| crystal | symmetry | functional | remark | result |
|---|---|---|---|---|
| ScFeGe | P-62m | r2SCAN | - | cell volume V 147.2 Å³; number of atoms in the cell 9 |
| Li2HgSiSe4 | I-42m, tetragonal | r2SCAN | - | cell volume V (16 atoms) 384.0 Å³; volume per atom 24.00 Å³ |
| Cs3Pd2Br7 | I4/mmm | r2SCAN+rVV10 | - | cell volume V 772.3 Å³; number of atoms in the cell 24; volume per atom 32.18 Å³ |
| La2RuGa10 | I4/mmm, tetragonal | r2SCAN | - | cell volume V 506.0 Å³; number of atoms in the cell 26; volume per atom 19.46 Å³ |
| K4IrO4 | C2/m | r2SCAN | - | cell volume V (18 atoms) 340.6 Å³ |
| In2GaP2As | I-4m2, tetragonal | PBE+D3(BJ) | - | cell volume V (12 atoms) 297.7 Å³ |
| Al4As3P | P3m1, trigonal | r2SCAN | - | cell volume V 178.3 Å³; number of formula units Z 1 |
| W4Te3Se5 | Cm, monoclinic | PET-MAD-S 1.6+D3(BJ) (machine-learned potential) | - | cell volume V 542.4 Å³; number of formula units Z 2 |
| Ge3Sn2SiN8 | Pm, monoclinic | PET-MAD-S 1.6 (machine-learned potential) | - | cell volume V 186.2 Å³; number of formula units Z 1 |
| gallium tantalate | F-43m, cubic | r2SCAN | - | cell volume V (24 atoms) 598.9 Å³ |
| Mn2InTaO6 | R3 | HSE06 | - | cell volume V (hexagonal axes, Z = 3) 355.3 Å³ |
| SrB2PtO6 | R-3, rhombohedral | SevenNet-0 (machine-learned potential) | - | cell volume V (hexagonal axes) 357.3 Å³; number of formula units Z 3; volume per atom 11.91 Å³ |
| CaHfPb2O6 | F-43m, cubic | r2SCAN | doubtful: two programs disagree under PBEsol | cell volume V 572.8 Å³; number of formula units Z 4 |
| Cs2NaGdH4F2 | Imm2 | r2SCAN+rVV10 | - | cell volume V 381.6 Å³; number of formula units Z 2 |
| Hg3Bi4Sb2 | P-1, triclinic | r2SCAN+rVV10 | - | cell volume V 552.1 Å³; number of atoms in the cell 18 |
| rutile NiF2 | P42/mnm | RPBE | - | cell volume V (6 atoms) 72.54 Å³ |